Calculated properties

cubic intermetallic MgCd<sub>3</sub> (Pm-3m); r2SCAN; unit cell volume 84.28 Å³; number of formula units Z 1; volume per atom 21.07 Å³
Ag3CeBi2 (P-3m1, #164); HISS; cell volume V (Z = 1) 150.0 Å³
orthorhombic GePbPt<sub>2</sub> (Pmn2<sub>1</sub>); LDA; conventional cell volume 146.9 Å³; number of atoms in the cell 8
tetragonal intermetallic Ba<sub>4</sub>Sr<sub>3</sub>Mg (P4/mmm); r2SCAN; volume of the unit cell 459.0 Å³; number of atoms in the cell 8; volume per atom 57.37 Å³
Fr2AsOCl4F (I4mm); HSEsol; unit cell volume 505.7 Å³; number of atoms in the cell 18
cubic protactinium silicide (Pa<sub>3</sub>Si) (Pm-3m); PBEsol; unit cell volume 84.48 Å³; number of formula units Z 1; volume per atom 21.12 Å³
tetragonal nickel thallium sulfide (Ni<sub>2</sub>TlS<sub>2</sub>) (I4/mmm); PET-MAD-S 1.6 (machine-learned potential); volume of the unit cell (Z = 2) 182.3 Å³
tetragonal barium vanadium nickel phosphide (BaVNiP<sub>2</sub>) (I-4m2); r2SCAN; volume of the unit cell 194.8 Å³; number of atoms in the cell 10; volume per atom 19.48 Å³
tetragonal O<sub>5</sub>SbTa (I4mm); LDA+U; volume of the conventional unit cell 256.5 Å³; number of formula units Z 2; volume per atom 18.32 Å³
trigonal O<sub>8</sub>SiSn<sub>3</sub> (P3); HSE06; cell volume 262.9 Å³; number of formula units Z 1; volume per atom 21.90 Å³
Heusler InPd<sub>2</sub>Sc; PBEsol; unit cell volume 272.9 Å³; number of formula units Z 4; volume per atom 17.06 Å³
NaLi2Ta3O6 (Cm); GAM; unit-cell volume (Z = 2) 252.1 Å³